AcCl3 (P63/m) | r2SCAN+rVV10 and r2SCAN | strongest infrared line 152 cm-1 | strongest infrared line's intensity 344 km/mol | total infrared intensity 674 km/mol | highest polar longitudinal frequency 234 cm-1
Ca2ZrSnO6 (R3) | r2SCAN | strongest infrared line 343 cm-1 | strongest infrared line's intensity 3143 km/mol | total infrared intensity 9628 km/mol | highest polar longitudinal frequency 760 cm-1
Dy$_2$O$_2$S (P-3m1, trigonal) | r2SCAN | strongest infrared line 379 cm-1 | strongest infrared line's intensity 1739 km/mol | total infrared intensity 3567 km/mol | highest polar longitudinal frequency 560 cm-1
PtS$_2$ (P6$_3$mc, hexagonal) | r2SCAN+rVV10 and r2SCAN | strongest infrared line 315 cm-1 | strongest infrared line's intensity 305 km/mol | total infrared intensity 336 km/mol | highest polar longitudinal frequency 346 cm-1
Ba$_4$SbPO (I4mm, tetragonal) | r2SCAN+rVV10 and r2SCAN | strongest infrared line 248 cm-1 | strongest infrared line's intensity 1127 km/mol | total infrared intensity 3991 km/mol | highest polar longitudinal frequency 310 cm-1
BaGa$_2$O$_4$ (Cmc2$_1$, orthorhombic) | r2SCAN | strongest infrared line 654 cm-1 | strongest infrared line's intensity 487 km/mol | total infrared intensity 3821 km/mol | highest polar longitudinal frequency 834 cm-1
Ca2AlCrO5 (Ima2) | r2SCAN+U and HSE06 | strongest infrared line 796 cm-1 | strongest infrared line's intensity 953 km/mol | total infrared intensity 7182 km/mol | highest polar longitudinal frequency 902 cm-1
C40 CrSi$_2$ | r2SCAN | strongest infrared line 378 cm-1 | strongest infrared line's intensity 2596 km/mol | total infrared intensity 6294 km/mol | highest polar longitudinal frequency 512 cm-1
Ca$_2$LaSbO$_6$ (P2$_1$/c, monoclinic) | r2SCAN | strongest infrared line 342 cm-1 | strongest infrared line's intensity 1005 km/mol | total infrared intensity 8164 km/mol | highest polar longitudinal frequency 702 cm-1
La5AgS8 (I-4) | r2SCAN | strongest infrared line 191 cm-1 | strongest infrared line's intensity 2180 km/mol | total infrared intensity 7763 km/mol | highest polar longitudinal frequency 300 cm-1
Cd$_2$TeSe (P-4m2, tetragonal) | r2SCAN+rVV10 and r2SCAN | strongest infrared line 148 cm-1 | strongest infrared line's intensity 253 km/mol | total infrared intensity 578 km/mol | highest polar longitudinal frequency 191 cm-1 [experiment: CdSe0.5Te0.5 (alloy, wurtzite, P63mc): zone-centre LO phonon = 194 cm⁻¹ (single crystal, 300 K, CdSe-like mode, average of A1 and E1, far-infrared reflectivity)]
K$_2$Zn$_4$Mn$_2$Si$_4$O$_{15}$ (Imm2, orthorhombic) | r2SCAN+U and HSE06 | strongest infrared line 946 cm-1 | strongest infrared line's intensity 1825 km/mol | total infrared intensity 15757 km/mol | highest polar longitudinal frequency 1097 cm-1
alpha-Nb$_3$Br$_8$ | r2SCAN+rVV10 and PBEsol+U | strongest infrared line 200 cm-1 | strongest infrared line's intensity 594 km/mol | total infrared intensity 1102 km/mol
InS (R3m, rhombohedral) | r2SCAN+rVV10 and r2SCAN | strongest infrared line 256 cm-1 | strongest infrared line's intensity 414 km/mol | total infrared intensity 521 km/mol | highest polar longitudinal frequency 316 cm-1
SrZr4(PO4)6 (R-3) | r2SCAN | strongest infrared line 981 cm-1 | strongest infrared line's intensity 10276 km/mol | total infrared intensity 41566 km/mol | highest polar longitudinal frequency 1232 cm-1
KErS$_2$ (R-3m, rhombohedral) | r2SCAN+rVV10 and r2SCAN | strongest infrared line 188 cm-1 | strongest infrared line's intensity 1065 km/mol | total infrared intensity 1360 km/mol | highest polar longitudinal frequency 307 cm-1
Y2CoPtO6 (P21/c) | r2SCAN+U and HSE06 | strongest infrared line 552 cm-1 | strongest infrared line's intensity 920 km/mol | total infrared intensity 6796 km/mol | highest polar longitudinal frequency 680 cm-1
Ca5Ge3O11 (P-1) | r2SCAN | strongest infrared line 702 cm-1 | strongest infrared line's intensity 1127 km/mol | total infrared intensity 11135 km/mol | highest polar longitudinal frequency 849 cm-1
Rb2CO3 (P21/c) | r2SCAN | strongest infrared line 1400 cm-1 | strongest infrared line's intensity 1334 km/mol | total infrared intensity 3098 km/mol | highest polar longitudinal frequency 1493 cm-1
KLi$_2$BO$_3$ (Pnma, orthorhombic) | r2SCAN | strongest infrared line 1296 cm-1 | strongest infrared line's intensity 994 km/mol | total infrared intensity 3516 km/mol | highest polar longitudinal frequency 1396 cm-1
BiGaO3 (Pmc21) | r2SCAN | strongest infrared line 268 cm-1 | strongest infrared line's intensity 948 km/mol | total infrared intensity 4441 km/mol | highest polar longitudinal frequency 718 cm-1